Calculated properties

formula	symmetry	method	result	measured
Ac$_2$H$_2$SeS	P-3m1, trigonal	DFT-HSE06	calculated VBM–CBM gap 3.3 eV	-
CaTi$_3$O$_7$ (calcium titanium oxide)	Pnma, orthorhombic	DFT-r2SCAN	electron band mass 1.50 mₑ	-
intermetallic LaPt	Cmcm, orthorhombic	DFT-r2SCAN	La-site V$_{zz}$ 2.34 ×10²¹ V/m²; asymmetry parameter of the electric field gradient at La 0.07; magnitude of e²qQ/h at the La site 11.7 MHz; highest La NQR frequency 2.50 MHz	-
BaCdF4	Cmc21	r²SCAN+D3(BJ)	average ε$_∞$ 2.374; orientationally averaged refractive index in the long-wavelength limit 1.541	-
LaRh2Ga2	P4/nmm	DFT-r2SCAN	mean imaginary dielectric constant ε₂ due to interband transitions at wavelengths of 800 to 2500 nm 40	-
Rh$_3$Zn$_2$Ge$_2$ (rhodium zinc germanide)	R-3m, rhombohedral	DFT-r2SCAN	N_4d(E$_F$) of Rh in states/(eV·Rh atom) 0.58; N_3d(E$_F$) of Zn in states/(eV·Zn atom) 0.015; N_4s(E$_F$) of Ge in states/(eV·Ge atom) 0.049; N_4p(E$_F$) of Ge in states/(eV·Ge atom) 0.35	-
iridium	P6$_3$/mmc, hexagonal	DFT-r2SCAN	bulk elastic modulus 378 GPa	Ir (fcc, Fm-3m): bulk modulus = 355 GPa
pyrochlore Y$_2$Mn$_2$O$_7$	-	r²SCAN+U	onset of opposite-spin states below the top of the valence band 0.01 eV; energy separation between the spin-up and spin-down conduction band minima 1.32 eV	-